We ran r2SCAN+rVV10 on KRhH2F8 [P-1] and found that its number of 3p electrons per potassium atom in filled states is 6.0, its occupied K 3p band centre relative to the VBM is -10.53 eV, its number of 4d electrons per rhodium atom in filled states is 6.3, its occupied Rh 4d band centre relative to the VBM is -4.64 eV, its number of 1s electrons per hydrogen atom in filled states is 0.2 and its occupied H 1s band centre relative to the VBM is -6.85 eV.

When monoclinic Ni4Ti2ZrAs4 [Pm] is calculated with DFT-r2SCAN, the number of 4d electrons per zirconium atom in filled states is 3.3, the mean energy of the filled zirconium 4d states measured from the Fermi level is -3.11 eV, the number of 3d electrons per titanium atom in filled states is 3.0, the mean energy of the filled titanium 3d states measured from the Fermi level is -2.31 eV, the number of 3d electrons per nickel atom in filled states is 8.9 and the mean energy of the filled nickel 3d states measured from the Fermi level is -2.34 eV.

When rhombohedral ZrMgBi2O6 [R3] is calculated with DFT-r2SCAN, the number of 6s electrons per bismuth atom in filled states is 1.8, the occupied Bi 6s band centre relative to the VBM is -8.11 eV, the number of 6p electrons per bismuth atom in filled states is 1.3, the occupied Bi 6p band centre relative to the VBM is -3.44 eV, the number of 4d electrons per zirconium atom in filled states is 1.8 and the occupied Zr 4d band centre relative to the VBM is -3.23 eV.

We ran r2SCAN+U on monoclinic CoAc2CeO6 [P2_1/c] and found that its number of 5d electrons per cerium atom in filled states is 1.4, its occupied Ce 5d band centre relative to the VBM is -3.16 eV, its number of 4f electrons per cerium atom in filled states is 0.9, its occupied Ce 4f band centre relative to the VBM is -1.69 eV, its number of 3d electrons per cobalt atom in filled states is 7.1 and its occupied Co 3d band centre relative to the VBM is -2.58 eV.

We ran DFT-r2SCAN on tetragonal Au2AgMg [I-4m2] and found that its number of 4d electrons per silver atom in filled states is 9.9, its mean energy of the filled silver 4d states measured from the Fermi level is -5.01 eV, its number of 5d electrons per gold atom in filled states is 9.8 and its mean energy of the filled gold 5d states measured from the Fermi level is -4.72 eV.

We ran DFT-r2SCAN on orthorhombic MnMoAs2 [Pmn2_1] and found that its number of 4p electrons per arsenic atom in filled states is 3.6 and its mean energy of the filled arsenic 4p states measured from the Fermi level is -4.10 eV.

We ran DFT-r2SCAN on orthorhombic InBa [Cmcm] and found that its number of 5p electrons per barium atom in filled states is 5.9, its mean energy of the filled barium 5p states measured from the Fermi level is -14.38 eV, its number of 5s electrons per indium atom in filled states is 1.5, its mean energy of the filled indium 5s states measured from the Fermi level is -5.13 eV, its number of 5p electrons per indium atom in filled states is 2.7 and its mean energy of the filled indium 5p states measured from the Fermi level is -1.49 eV.

When CaCu2As2 [I4/mmm] is calculated with DFT-r2SCAN, the number of 3d electrons per copper atom in filled states is 9.7, the mean energy of the filled copper 3d states measured from the Fermi level is -3.48 eV, the number of 4s electrons per arsenic atom in filled states is 1.7, the mean energy of the filled arsenic 4s states measured from the Fermi level is -11.74 eV, the number of 4p electrons per arsenic atom in filled states is 4.2 and the mean energy of the filled arsenic 4p states measured from the Fermi level is -3.99 eV.

When monoclinic InFeSc4 [C2/c] is calculated with DFT-r2SCAN, the number of 3d electrons per scandium atom in filled states is 1.8, the mean energy of the filled scandium 3d states measured from the Fermi level is -1.31 eV, the number of 3d electrons per iron atom in filled states is 6.9, the mean energy of the filled iron 3d states measured from the Fermi level is -2.23 eV, the number of 5s electrons per indium atom in filled states is 1.3 and the mean energy of the filled indium 5s states measured from the Fermi level is -5.80 eV.

When tetragonal Sn2IrCoLa [P4/nmm] is calculated with DFT-r2SCAN, the number of 5d electrons per lanthanum atom in filled states is 2.2, the mean energy of the filled lanthanum 5d states measured from the Fermi level is -2.47 eV, the number of 4f electrons per lanthanum atom in filled states is 0.2, the mean energy of the filled lanthanum 4f states measured from the Fermi level is -1.57 eV, the number of 3d electrons per cobalt atom in filled states is 7.9 and the mean energy of the filled cobalt 3d states measured from the Fermi level is -1.64 eV.

When BaLaAg10 [Pmmm] is calculated with DFT-r2SCAN, the number of 4d electrons per silver atom in filled states is 9.9 and the mean energy of the filled silver 4d states measured from the Fermi level is -4.91 eV.

We ran DFT-r2SCAN on tetragonal Rh5RuLa8 [I-4] and found that its number of 4d electrons per rhodium atom in filled states is 8.4 and its mean energy of the filled rhodium 4d states measured from the Fermi level is -2.28 eV.

When tetragonal NdTeO3Br [P4/nmm] is calculated with r2SCAN+rVV10, the number of 5d electrons per neodymium atom in filled states is 1.2, the occupied Nd 5d band centre relative to the VBM is -3.72 eV, the number of 5s electrons per tellurium atom in filled states is 1.5, the occupied Te 5s band centre relative to the VBM is -9.09 eV, the number of 5p electrons per tellurium atom in filled states is 1.9 and the occupied Te 5p band centre relative to the VBM is -4.68 eV.

When tetragonal Ga2CoMgLa [P4/mmm] is calculated with DFT-r2SCAN, the number of 4s electrons per gallium atom in filled states is 1.2, the mean energy of the filled gallium 4s states measured from the Fermi level is -6.45 eV, the number of 4p electrons per gallium atom in filled states is 2.3 and the mean energy of the filled gallium 4p states measured from the Fermi level is -2.67 eV.

We ran DFT-r2SCAN on tetragonal SnAu2Cu2 [P4/mbm] and found that its number of 3d electrons per copper atom in filled states is 9.8, its mean energy of the filled copper 3d states measured from the Fermi level is -2.92 eV, its number of 5d electrons per gold atom in filled states is 9.7, its mean energy of the filled gold 5d states measured from the Fermi level is -4.77 eV, its number of 5s electrons per tin atom in filled states is 1.7 and its mean energy of the filled tin 5s states measured from the Fermi level is -7.30 eV.

We ran DFT-r2SCAN on YCuSn3 [Pbcm] and found that its number of 4d electrons per yttrium atom in filled states is 2.3, its mean energy of the filled yttrium 4d states measured from the Fermi level is -2.11 eV, its number of 3d electrons per copper atom in filled states is 9.7, its mean energy of the filled copper 3d states measured from the Fermi level is -3.51 eV, its number of 5s electrons per tin atom in filled states is 1.5 and its mean energy of the filled tin 5s states measured from the Fermi level is -7.10 eV.

When tetragonal Ga2ZnLa5 [I4/mcm] is calculated with DFT-r2SCAN, the number of 4s electrons per gallium atom in filled states is 1.1, the mean energy of the filled gallium 4s states measured from the Fermi level is -5.96 eV, the number of 4p electrons per gallium atom in filled states is 2.1 and the mean energy of the filled gallium 4p states measured from the Fermi level is -1.44 eV.

We ran DFT-r2SCAN on rhombohedral Au3Ag2F6 [R-3c] and found that its number of 4d electrons per silver atom in filled states is 9.8, its mean energy of the filled silver 4d states measured from the Fermi level is -1.73 eV, its number of 5d electrons per gold atom in filled states is 9.4, its mean energy of the filled gold 5d states measured from the Fermi level is -3.40 eV, its number of 2p electrons per fluorine atom in filled states is 5.6 and its mean energy of the filled fluorine 2p states measured from the Fermi level is -4.48 eV.

We ran r2SCAN+rVV10 on K3Bi2NpTe6 [C2/m] and found that its number of 3p electrons per potassium atom in filled states is 6.0, its occupied K 3p band centre relative to the VBM is -14.12 eV, its number of 6s electrons per bismuth atom in filled states is 2.0, its occupied Bi 6s band centre relative to the VBM is -10.73 eV, its number of 6p electrons per bismuth atom in filled states is 2.5 and its number of 6d electrons per neptunium atom in filled states is 1.9.

When rhombohedral Sr8AsP3Cl4 [R-3m] is calculated with r2SCAN+rVV10, the number of 4s electrons per arsenic atom in filled states is 1.7, the occupied As 4s band centre relative to the VBM is -8.73 eV, the number of 4p electrons per arsenic atom in filled states is 5.0, the occupied As 4p band centre relative to the VBM is -0.59 eV, the number of 3p electrons per phosphorus atom in filled states is 5.0 and the occupied P 3p band centre relative to the VBM is -0.67 eV.

When orthorhombic AgCaAsO4 [Cmcm] is calculated with DFT-r2SCAN, the number of 4d electrons per silver atom in filled states is 9.9, the occupied Ag 4d band centre relative to the VBM is -1.74 eV, the number of 4s electrons per arsenic atom in filled states is 0.5, the occupied As 4s band centre relative to the VBM is -9.18 eV, the number of 4p electrons per arsenic atom in filled states is 1.2 and the occupied As 4p band centre relative to the VBM is -5.72 eV.

When Cd4MnTe5 [I-4] is calculated with r2SCAN+rVV10, the number of 5p electrons per tellurium atom in filled states is 5.1 and the occupied Te 5p band centre relative to the VBM is -2.03 eV.

When tetragonal Ga2Gd3 [I4/mcm] is calculated with DFT-r2SCAN, the number of 4p electrons per gallium atom in filled states is 2.4 and the mean energy of the filled gallium 4p states measured from the Fermi level is -1.31 eV.

We ran r2SCAN+U+rVV10 on monoclinic InMnCdBr5 [C2/c] and found that its number of 4d electrons per cadmium atom in filled states is 10, its occupied Cd 4d band centre relative to the VBM is -7.95 eV, its number of 3d electrons per manganese atom in filled states is 5.2, its occupied Mn 3d band centre relative to the VBM is -3.53 eV, its number of 5s electrons per indium atom in filled states is 2.0 and its occupied In 5s band centre relative to the VBM is -2.06 eV.

When C5H4N2O5Pb [P21/c] is calculated with r2SCAN+rVV10, the number of 6s electrons per lead atom in filled states is 1.9, the occupied Pb 6s band centre relative to the VBM is -5.18 eV, the number of 6p electrons per lead atom in filled states is 0.9, the occupied Pb 6p band centre relative to the VBM is -3.72 eV, the number of 2p electrons per carbon atom in filled states is 2.2 and the occupied C 2p band centre relative to the VBM is -5.89 eV.

We ran r2SCAN+U on orthorhombic NiMg14SrO16 [Pmmm] and found that its number of 3d electrons per nickel atom in filled states is 8.2, its occupied Ni 3d band centre relative to the VBM is -3.00 eV, its number of 2p electrons per oxygen atom in filled states is 5.5 and its occupied O 2p band centre relative to the VBM is -3.03 eV.

When orthorhombic Sn6PdY2 [Cmmm] is calculated with DFT-r2SCAN, the number of 5p electrons per tin atom in filled states is 2.6 and the mean energy of the filled tin 5p states measured from the Fermi level is -2.91 eV.

We ran DFT-r2SCAN on YTaPt6 [P4/mmm] and found that its number of 4d electrons per yttrium atom in filled states is 2.2, its mean energy of the filled yttrium 4d states measured from the Fermi level is -4.29 eV, its number of 5d electrons per tantalum atom in filled states is 3.7, its mean energy of the filled tantalum 5d states measured from the Fermi level is -4.78 eV, its number of 5d electrons per platinum atom in filled states is 8.9 and its mean energy of the filled platinum 5d states measured from the Fermi level is -4.27 eV.

When Nb2Ru5CuB2 [P4/mbm] is calculated with DFT-r2SCAN, the number of 4d electrons per niobium atom in filled states is 3.9, the mean energy of the filled niobium 4d states measured from the Fermi level is -2.98 eV, the number of 4d electrons per ruthenium atom in filled states is 7.2, the mean energy of the filled ruthenium 4d states measured from the Fermi level is -2.98 eV, the number of 3d electrons per copper atom in filled states is 9.6 and the mean energy of the filled copper 3d states measured from the Fermi level is -3.03 eV.

When monoclinic Pt2Pd8Fe [C2/m] is calculated with DFT-r2SCAN, the number of 3d electrons per iron atom in filled states is 6.3, the mean energy of the filled iron 3d states measured from the Fermi level is -4.07 eV, the number of 4d electrons per palladium atom in filled states is 9.3, the mean energy of the filled palladium 4d states measured from the Fermi level is -2.77 eV, the number of 5d electrons per platinum atom in filled states is 9.0 and the mean energy of the filled platinum 5d states measured from the Fermi level is -2.99 eV.

When cubic PaAlBa2O6 [Fm-3m] is calculated with DFT-r2SCAN, the number of 5f electrons per protactinium atom in filled states is 1.6, the occupied Pa 5f band centre relative to the VBM is -1.64 eV, the number of 2p electrons per oxygen atom in filled states is 5.0 and the occupied O 2p band centre relative to the VBM is -1.78 eV.

When cubic Gd2CaO4 [Fd-3m] is calculated with DFT-r2SCAN, the number of 5d electrons per gadolinium atom in filled states is 1.2, the occupied Gd 5d band centre relative to the VBM is -2.05 eV, the number of 4f electrons per gadolinium atom in filled states is 7.1, the occupied Gd 4f band centre relative to the VBM is -1.97 eV, the number of 2p electrons per oxygen atom in filled states is 5.0 and the occupied O 2p band centre relative to the VBM is -1.55 eV.